Simulation summary

| Compound | Symmetry | Functional | Result |
|---|---|---|---|
| Br4CeH2Sc | P-6m2 | r²SCAN+rVV10 | unit-cell volume 175.0 Å³; number of formula units Z 1; volume per atom 21.88 Å³ |
| O6W2Zn | P42/mnm | r2SCAN | unit cell volume (18 atoms) 196.7 Å³ |